We ran DFT-PBEsol on tetragonal ZrNbN2 (space group P4/mmm, #123) (remark: doubtful: the cell and its end members may not have kept one structure) and found that its mixing energy relative to ZrN and NbN in the Fm-3m structure is 19.46 meV/atom.